DFT results

MoTaO5 [#15] was studied in r2SCAN+U, where its logarithmic derivative of the magnetic moment with respect to volume equals 0.60 and its bulk modulus (K) equals 200 GPa.
Within r²SCAN, AlFe2 [#164] is found to have a logarithmic derivative of the magnetic moment with respect to volume of 0.66 and a bulk modulus (K) of 154 GPa.
Within r2SCAN+rVV10, Ce3CaCs3S8 [#166] is found to have a logarithmic derivative of the magnetic moment with respect to volume of 0.42 and a bulk modulus (K) of 37.0 GPa.
Sr6ON2F3 [#12] was studied in r²SCAN, where its logarithmic derivative of the magnetic moment with respect to volume equals -0.05 and its bulk modulus (K) equals 55.0 GPa.
Al2Cr [#62] was studied in r²SCAN, where its logarithmic derivative of the magnetic moment with respect to volume equals 1.04 and its bulk modulus (K) equals 100 GPa.
IrRh6Cr [#123] was studied in r²SCAN, where its logarithmic derivative of the magnetic moment with respect to volume equals 1.89 and its bulk modulus (K) equals 266 GPa.
TaZrO4 [#14] was studied in r²SCAN, where its logarithmic derivative of the magnetic moment with respect to volume equals 8.58 and its bulk modulus (K) equals 233 GPa.
Within r²SCAN, Al2Fe4La3 [#12] is found to have a logarithmic derivative of the magnetic moment with respect to volume of 0.82 and a bulk modulus (K) of 58.9 GPa.
Pt7Rh5 [#12] was studied in r²SCAN, where its logarithmic derivative of the magnetic moment with respect to volume equals 7.79 and its bulk modulus (K) equals 244 GPa.
Within r²SCAN, Co4Ti3Sc [#123] is found to have a logarithmic derivative of the magnetic moment with respect to volume of 1.78 and a bulk modulus (K) of 145 GPa.
Within r²SCAN, Ni3MnCa2Ge4 [#115] is found to have a logarithmic derivative of the magnetic moment with respect to volume of 0.73 and a bulk modulus (K) of 95.2 GPa.
Within r²SCAN, VNiRhPt [I-4m2] is found to have a logarithmic derivative of the magnetic moment with respect to volume of 6.76 and a bulk modulus (K) of 245 GPa.
FeHf2 [#227] was studied in r²SCAN, where its logarithmic derivative of the magnetic moment with respect to volume equals 1.94 and its bulk modulus (K) equals 122 GPa.
Within r²SCAN, Ni4Co25 [#217] is found to have a logarithmic derivative of the magnetic moment with respect to volume of 0.59 and a bulk modulus (K) of 209 GPa.
CoTi4N2 [#63] was studied in r²SCAN, where its logarithmic derivative of the magnetic moment with respect to volume equals 5.26 and its bulk modulus (K) equals 215 GPa.